{"formula": "BaTeSe2", "sg": "C222", "xc": "r²SCAN+rVV10", "calculated band-gap energy [eV]": 0.00}
{"formula": "Ge4Te9", "sg": "Pca21", "xc": "r²SCAN+rVV10", "a-axis electron effective mass [mₑ]": 0.39, "electron effective mass along [001] [mₑ]": 1.6, "effective electron mass in the b direction [mₑ]": 1.7}